DFT results

- rhombohedral SrScPt2 (space group R-3m, No. 166): DFT-r2SCAN Sr-site V_zz -3.55 ×10²¹ V/m², Sr quadrupolar asymmetry parameter η_Q 0.00, size of the Sr NMR quadrupolar coupling C_Q 26.2 MHz, Sr NQR frequency ν_NQR (highest line) 4.36 MHz, Sc-site V_zz 6.64 ×10²¹ V/m², Sc quadrupolar asymmetry parameter η_Q 0.00